DFT results

Crystal & Space group & System & Method & Average volume per atom [A^3/atom] \\
\hline
Cu3AgCo3 & Imm2, No. 44 & - & PBEsol & 12 \\
CuCaO2 & Cmmm, No. 65 & - & HSE06 & 12 \\
Na2RbH3 & Immm, No. 71 & -0.75% uniaxial deformation along [001] & PBEsol & 18 \\
LaCm3O4Br4 & Amm2 & - & r²SCAN+rVV10 & 20 \\
HfTi2Te6 & P-31m & - & LDA & 26 \\
Mn2NaFr3Cl8 & P-3m1, No. 164 & - & r²SCAN+U+rVV10 & 32 \\
La2Te & I4/mmm, No. 139 & - & r²SCAN+rVV10 & 32 \\
CoRhZnSn & F-43m & - & r²SCAN & 14 \\
aluminate sodalite Al6Ca4O12Te & - & - & r²SCAN & 17 \\
Mo4Nb3Ta & Pmm2, No. 25 & - & HSEsol & 17 \\
Sn2HfSiO6 & R3 & - & r²SCAN+rVV10 & 15 \\
Ga2Ta5C3 & R-3m, No. 166 & - & PBEsol & 13 \\